Simulation summary

crystal	symmetry	case	theory	remark	result
WS2	P-6m2	point defect Nb_{W}, lattice site 1a (0 0 0), growth environment most favourable for its incorporation	r2SCAN+rVV10 with HSE06 band edges	further charges may be stable	ΔEf(q = 0) with the Fermi energy at the VBM 0.31 eV; ΔEf(q = -1) with the Fermi energy at the VBM 0.43 eV
Sr2AgAu	Pmc21	-	r2SCAN	-	color coordinate L* 79; CIELAB a* 4; CIE 1976 b* coordinate 5; CIELAB chroma 6
Y2Ru2Ge2C	C2/m	-	r2SCAN	-	zz component of the Y electric-field-gradient tensor in its principal axis system 2.45 ×10²¹ V/m²; EFG asymmetry (Y) 0.20; zz component of the Ru electric-field-gradient tensor in its principal axis system 2.31 ×10²¹ V/m²; EFG asymmetry (Ru) 0.43; absolute value of the nuclear quadrupole coupling constant of ruthenium 25.7 MHz; Ru NQR frequency ν_NQR (highest line) 7.45 MHz
La3SiSb	Cmmm	-	r2SCAN+rVV10	-	σ_abs/V for a small spherical nanoparticle in water at λ = 400–700 nm 15 μm²/μm³; σ_abs/V for a small spherical nanoparticle in water at λ = 700–1350 nm 5.8 μm²/μm³
SrAu4Si2	Cmmm	-	r2SCAN	-	number of electrons in occupied 5d states per Au atom 9.7; occupied Au 5d band centre relative to EF -4.98 eV; number of electrons in occupied 3p states per Si atom 3.3; occupied Si 3p band centre relative to EF -3.98 eV
CsAgCrCl6	C2	-	r2SCAN+U+rVV10 shifted to the HSE06 gap	-	refractive index n (λ → ∞) 1.91; electronic part of the relative permittivity (εel) 3.64; index of refraction n for 589 nm light 2.17; long-wavelength birefringence 0.298; Δn(589 nm) 0.786; E_onset (direct absorption, α = 1/μm) 1.61 eV
CaAgAu	Pnma	-	r2SCAN	-	partial DOS of Ca 3d states at EF per eV and Ca atom 0.32; partial DOS of Ag 4d states at EF per eV and Ag atom 0.029; partial DOS of Au 5d states at EF per eV and Au atom 0.037
C5FeS5	C2/c	-	r2SCAN+rVV10	-	electron effective mass 2.96 m_e
Al2SnS	I-42d	-	PET-MAD-S 1.6 (machine-learned potential)	-	average volume per atom 24.6 A^3/atom
K3ZnH5	I4/mcm	-	r2SCAN	-	hull distance 0.0 meV atom⁻¹; atomization energy per atom 2.06 eV per atom; ρ 2.01 g/cc
ScIn(BO3)2	R-3	point defect O_{i}, in the growth regime where the defect forms most readily	r2SCAN with HSE06 band edges	-	formation energy ΔEf with the Fermi level at the center of the bandgap 2.96 eV
C3H3N7O3	P-1	-0.8% isotropic strain within the (100) plane	r2SCAN+D3(BJ)	-	electron effective mass 9.07 m_e